Calculated properties

Li2BaCaAs2 [P-3m1] was studied in MACE-MPA-0 (machine-learned potential), where its unit-cell volume equals 142.0 Å³ and its number of formula units Z equals 1.